DFT results

* ScAlO<sub>3</sub> (scandium aluminate) (No. 12): GGA-PBEsol cell volume (20 atoms) 223.9 Å³
* CuEuFS (No. 129): HSE12s cell volume (8 atoms) 136.0 Å³
* B-type scandia (No. 12): r²SCAN cell volume (30 atoms) 331.8 Å³
* SnO<sub>2</sub> (tin dioxide) (No. 154): GGA-PBE cell volume 164.9 Å³, number of atoms in the cell 9
* AgBi<sub>2</sub>Pd<sub>2</sub> (No. 71): r²SCAN cell volume 210.4 Å³, number of atoms in the cell 10
* RbCuBr2F (P21/m): r2SCAN+U+rVV10 cell volume (Z = 2) 244.3 Å³, volume per atom 24.43 Å³
* PZr<sub>3</sub> (No. 86): GGA-PBEsol cell volume (Z = 8) 609.0 Å³
* Fe<sub>2</sub>Ga<sub>3</sub>Ir<sub>4</sub>Pd<sub>2</sub>Ti<sub>4</sub>Zn (No. 42): MACE-MPA-0 (machine-learned potential) cell volume (64 atoms) 906.9 Å³, volume per atom 14.17 Å³